Computed values

With DFT (r2SCAN), we obtain for Bi4O7 (P-1) (-1.5% biaxial strain in the (100) plane) a maximum first-shell Bi–neighbour separation r_max of 2.737 Å and a lattice strain perpendicular to the (100) planes of 1.012 %.